Calculated properties

Task: estimate the rVV10 result for beta-O.
Answer: unit cell volume (hexagonal axes) 106.0 Å³ and number of atoms in the cell 6

Task: estimate the PBEsol result for trigonal Hf3O in P-31m.
Answer: unit cell volume 134.6 Å³, number of formula units Z 2 and volume per atom 16.82 Å³

Task: estimate the r2SCAN result for rhombohedral CdHgTe2 in R3m.
Answer: unit cell volume (hexagonal axes) 849.1 Å³, number of formula units Z 6 and volume per atom 35.38 Å³

Task: estimate the MACE-MPA-0 (machine-learned potential) result for ScAuSn in P63/mmc.
Answer: unit cell volume (Z = 2) 125.1 Å³

Q: What does HSE06 give for triclinic TlLu6Sc5O18 in P1?
A: The unit cell volume (Z = 2) is 738.6 Å³.

Task: estimate the vdW-DF2 result for hexagonal Nd3Ga3Ge2O10S3 in P-62c.
Answer: unit cell volume 699.3 Å³ and number of atoms in the cell 42

Q: What does PBE give for trigonal Sc2YN3 in P-3m1?
A: The unit cell volume is 75.53 Å³ and the number of formula units Z is 1.

Q: What does r2SCAN+D3(BJ) give for rhombohedral SiP in R3m?
A: The unit cell volume (hexagonal axes, Z = 6) is 243.8 Å³.

Task: estimate the r2SCAN result for rhombohedral TaPd2Au in R-3m.
Answer: unit cell volume (hexagonal axes, 12 atoms) 195.9 Å³

Task: estimate the r2SCAN+rVV10 result for hexagonal Ba3BiBO3 in P63/mmc.
Answer: unit cell volume 397.9 Å³, number of atoms in the cell 16 and volume per atom 24.87 Å³

Q: What does SG4 give for monoclinic Ti3CoBi in P21/m?
A: The unit cell volume (10 atoms) is 173.7 Å³ and the volume per atom is 17.37 Å³.

Q: What does rev-vdW-DF2 give for rhombohedral TaNTe in R-3m?
A: The unit cell volume (hexagonal axes, 18 atoms) is 336.7 Å³.

Task: estimate the OFR2 result for Ti2C in P-3m1.
Answer: unit cell volume (Z = 1) 39.30 Å³

Q: What does rVV10 give for trigonal Pt5Se6Te4 in P3m1?
A: The unit cell volume is 351.7 Å³ and the number of formula units Z is 1.

Task: estimate the MS1 result for tetragonal CdMg2Cu2 in I4/mmm.
Answer: unit cell volume (10 atoms) 182.0 Å³

Q: What does r2SCAN give for tetragonal Mg4TlPb in P4/mmm?
A: The unit cell volume (Z = 1) is 157.4 Å³.

Q: What does vdW-DF-cx give for orthorhombic Ti2NbN3 in Cmcm?
A: The unit cell volume is 236.9 Å³ and the number of atoms in the cell is 24.

Task: estimate the PBE result for rhombohedral Hf2Ti3O10 in R-3m.
Answer: unit cell volume (hexagonal axes) 450.2 Å³, number of formula units Z 3 and volume per atom 10.00 Å³

Q: What does SevenNet-0 (machine-learned potential) give for L12 MgAg3 in Pm-3m?
A: The unit cell volume is 72.62 Å³ and the number of formula units Z is 1.

Q: What does rVV10 give for triclinic C6H6Cl6FeO9Ru2 in P-1?
A: The unit cell volume (60 atoms) is 945.9 Å³.

Q: What does MACE-MPA-0 (machine-learned potential) give for TiS in P-6m2?
A: The unit cell volume is 29.93 Å³, the number of atoms in the cell is 2 and the volume per atom is 14.96 Å³.

Task: estimate the PBE result for tetragonal Ba2ZrTiO6 in P4/mmm.
Answer: unit cell volume (10 atoms) 140.9 Å³

Q: What does r2SCAN give for rhombohedral Ba2Pt6SnB in R-3m?
A: The unit cell volume (hexagonal axes) is 610.2 Å³, the number of formula units Z is 3 and the volume per atom is 20.34 Å³.

Q: What does RPBE give for wurtzite CuCl?
A: The unit cell volume is 85.87 Å³, the number of formula units Z is 2 and the volume per atom is 21.47 Å³.

Q: What does PBEsol give for trigonal Mg2Zn6S5Se3 in P3m1?
A: The unit cell volume (16 atoms) is 339.3 Å³.

Q: What does r2SCAN give for monoclinic La4Zn4AlIn3 in Pm?
A: The unit cell volume is 298.2 Å³ and the number of formula units Z is 1.

Q: What does r2SCAN give for trigonal Ti4Ta2Ga2C5 in P-3m1?
A: The unit cell volume (Z = 1) is 159.4 Å³.

Task: estimate the r2SCAN result for La7YO12 in Pm.
Answer: unit cell volume 309.1 Å³ and number of formula units Z 1

Q: What does HSE06 give for Sr2GaSi in Amm2?
A: The unit cell volume is 236.7 Å³ and the number of atoms in the cell is 8.

Task: estimate the r2SCAN result for tetragonal Co4AgAl5 in P4/mmm.
Answer: unit cell volume (Z = 1) 122.2 Å³ and volume per atom 12.22 Å³

Q: What does PBEsol give for orthorhombic LaNi5Ge3 in Cmcm?
A: The unit cell volume is 526.0 Å³ and the number of formula units Z is 4.

Task: estimate the r2SCAN+rVV10 result for InIrF6 in C2/m.
Answer: unit cell volume (16 atoms) 209.4 Å³ and volume per atom 13.09 Å³